{"compound": "LaScNi2Ga2", "space_group": "P-3m1", "method": "DFT-r2SCAN", "occupation n_5d per La atom": 2.1, "occupied La 5d band center relative to the Fermi level [eV]": -2.05, "occupation n_4f per La atom": 0.2, "occupied La 4f band center relative to the Fermi level [eV]": -1.22, "occupation n_3d per Sc atom": 1.9, "occupied Sc 3d band center relative to the Fermi level [eV]": -2.13}
{"compound": "C9H9NO4", "space_group": "P-1", "method": "r²SCAN+rVV10", "occupation n_2p per N atom": 1.9, "N 2p-band center vs. VBM (occupied states) [eV]": -7.88}
{"compound": "VNiPt3", "space_group": "C2/c", "method": "DFT-r2SCAN", "occupation n_3d per V atom": 3.8, "occupied V 3d band center relative to the Fermi level [eV]": -2.30, "occupation n_3d per Ni atom": 8.8, "occupied Ni 3d band center relative to the Fermi level [eV]": -1.84, "occupation n_5d per Pt atom": 8.9, "occupied Pt 5d band center relative to the Fermi level [eV]": -3.89}
{"compound": "Sc8C3NS3", "space_group": "R-3m", "method": "DFT-r2SCAN", "occupation n_3d per Sc atom": 1.7, "occupied Sc 3d band center relative to the Fermi level [eV]": -2.90, "occupation n_2p per C atom": 3.5, "occupied C 2p band center relative to the Fermi level [eV]": -2.32, "occupation n_2p per N atom": 4.3, "occupied N 2p band center relative to the Fermi level [eV]": -3.81}
{"compound": "Fe3PdPt6", "space_group": "P21/m", "method": "DFT-r2SCAN", "occupation n_3d per Fe atom": 6.5, "occupied Fe 3d band center relative to the Fermi level [eV]": -3.56, "occupation n_4d per Pd atom": 9.3, "occupied Pd 4d band center relative to the Fermi level [eV]": -2.68, "occupation n_5d per Pt atom": 9.0, "occupied Pt 5d band center relative to the Fermi level [eV]": -3.54}
{"compound": "Tl2BeSnTe4", "space_group": "I-42m", "method": "r²SCAN+rVV10", "occupation n_6s per Tl atom": 1.9, "Tl 6s-band center vs. VBM (occupied states) [eV]": -4.88, "occupation n_6p per Tl atom": 1.1, "occupation n_5s per Sn atom": 1.4, "Sn 5s-band center vs. VBM (occupied states) [eV]": -7.78, "occupation n_5p per Sn atom": 2.2}
{"compound": "MgGa", "space_group": "C2/m", "method": "DFT-r2SCAN", "occupation n_4s per Ga atom": 1.5, "occupied Ga 4s band center relative to the Fermi level [eV]": -5.99, "occupation n_4p per Ga atom": 2.8, "occupied Ga 4p band center relative to the Fermi level [eV]": -3.17}
{"compound": "Ba2AgGa3", "space_group": "Fmmm", "method": "DFT-r2SCAN", "occupation n_4p per Ga atom": 2.7, "occupied Ga 4p band center relative to the Fermi level [eV]": -1.93}
{"compound": "LaNiPdSnAs", "space_group": "P4/nmm", "method": "DFT-r2SCAN", "occupation n_4s per As atom": 1.6, "occupied As 4s band center relative to the Fermi level [eV]": -11.37, "occupation n_4p per As atom": 3.6, "occupied As 4p band center relative to the Fermi level [eV]": -3.76}
{"compound": "YTa3C4", "space_group": "Cmmm", "method": "DFT-r2SCAN", "occupation n_4d per Y atom": 2.2, "occupation n_5d per Ta atom": 3.6, "occupation n_2p per C atom": 3.3, "occupied C 2p band center relative to the Fermi level [eV]": -3.96}
{"compound": "Hf2NiPtCu2Al2", "space_group": "P-4m2", "method": "DFT-r2SCAN", "occupation n_5d per Hf atom": 3.3, "occupied Hf 5d band center relative to the Fermi level [eV]": -2.94, "occupation n_3d per Ni atom": 8.8, "occupied Ni 3d band center relative to the Fermi level [eV]": -2.13, "occupation n_5d per Pt atom": 8.9, "occupied Pt 5d band center relative to the Fermi level [eV]": -4.27}
{"compound": "RbAuP", "space_group": "Cmce", "method": "r²SCAN+rVV10", "occupation n_4p per Rb atom": 6.0, "Rb 4p-band center vs. VBM (occupied states) [eV]": -11.94, "occupation n_5d per Au atom": 9.7, "Au 5d-band center vs. VBM (occupied states) [eV]": -4.24, "occupation n_3p per P atom": 4.0, "P 3p-band center vs. VBM (occupied states) [eV]": -3.07}